First-principles data

With r²SCAN, we obtain for a TaNiGe(100) slab in Pnma (Ta termination above Ni) an outward relaxation of surface Ta atoms relative to the slab center of -0.61 angstrom.